ZrCoAs2 [#129] by DFT-r2SCAN -> shear modulus 70.4 GPa, Young's modulus 181 GPa, Poisson ratio 0.28, density 7.66 g/cm³, hydrostatic bulk modulus 138 GPa, universal anisotropy index 0.08
VRuIrZn [#216] by DFT-r2SCAN -> shear modulus 124 GPa, Young's modulus 321 GPa, Poisson ratio 0.30, density 12.7 g/cm³, hydrostatic bulk modulus 265 GPa, universal anisotropy index 0.09
La2YMgCo [#123] by DFT-r2SCAN -> shear modulus 18.6 GPa, Young's modulus 48.8 GPa, Poisson ratio 0.31, density 4.95 g/cm³, hydrostatic bulk modulus 42.8 GPa, universal anisotropy index 0.04
PdGaRhO6 [#102] by DFT-r2SCAN -> shear modulus 92.9 GPa, Young's modulus 246 GPa, Poisson ratio 0.32, density 6.69 g/cm³, hydrostatic bulk modulus 226 GPa, universal anisotropy index 3.4
Ni4CoO8 [C2/m] by r²SCAN+U -> shear modulus 72.4 GPa, Young's modulus 184 GPa, Poisson ratio 0.27, density 5.40 g/cm³, hydrostatic bulk modulus 122 GPa, universal anisotropy index 1.2
Zn2GeF8 [#12] by DFT-r2SCAN -> shear modulus 28.8 GPa, Young's modulus 77.2 GPa, Poisson ratio 0.34, density 4.72 g/cm³, hydrostatic bulk modulus 79.4 GPa, universal anisotropy index 2.4
BaTaTeO6 [#163] by DFT-r2SCAN -> shear modulus 27.2 GPa, Young's modulus 73.8 GPa, Poisson ratio 0.36, density 6.18 g/cm³, hydrostatic bulk modulus 73.9 GPa, universal anisotropy index 2.3
Sr3CaN2 [C2/m] by r²SCAN+rVV10 -> shear modulus 11.6 GPa, Young's modulus 30.7 GPa, Poisson ratio 0.33, density 3.28 g/cm³, hydrostatic bulk modulus 27.6 GPa, universal anisotropy index 15
La2Ir3Sn [#166] by DFT-r2SCAN -> shear modulus 40.0 GPa, Young's modulus 110 GPa, Poisson ratio 0.38, density 13.2 g/cm³, hydrostatic bulk modulus 146 GPa, universal anisotropy index 2.7
perovskite PrScO3 by DFT-r2SCAN -> shear modulus 87.6 GPa, Young's modulus 225 GPa, Poisson ratio 0.28, density 5.91 g/cm³, hydrostatic bulk modulus 171 GPa, universal anisotropy index 0.06; vs measured: density = 5.965 g/cm³ (perovskite, from unit-cell volume)
Ga3O3(PO4) [#160] by DFT-r2SCAN -> shear modulus 68 GPa, Young's modulus 179 GPa
Ti2ZnGa3 [#65] by DFT-r2SCAN -> shear modulus 79 GPa, Young's modulus 195 GPa